Computed values

| formula | space group | functional | net magnetization [Bohr magnetons per atom] |
|---|---|---|---|
| InGeSbO6 | P312 | HSE06 | 0.00 |
| CuKS2 | C2/c | r²SCAN | 0.00 |
| Al2Pt2Th | P4/nmm | r²SCAN | 0.05 |
| Tl3SbO3 | R3m | HSE06 | 0.00 |